DFT results

formula; space group; system; theory; result
orthorhombic CaH₂; -; copper interstitial, defect formation energy minimized over growth conditions; r2SCAN with HSE06 band edges; "formation energy E_f of the defect with charge +3 for a Fermi level at the top of the valence band -1.91 eV; formation energy E_f of the defect with charge +2 for a Fermi level at the top of the valence band -1.60 eV; formation energy E_f of the defect with charge +1 for a Fermi level at the top of the valence band -0.77 eV; formation energy E_f of the defect with charge 0 for a Fermi level at the top of the valence band 3.05 eV; formation energy E_f of the defect with charge -1 for a Fermi level at the top of the valence band 6.27 eV"
Co₆Pd; R3̄m; -; PBEsol+DMFT; "maximum long-time d-shell magnetic moment in the paramagnetic phase 0.980 μB; largest instantaneous d-shell magnetic moment 1.681 μB; quasi-particle mass in units of the bare band mass 2.333"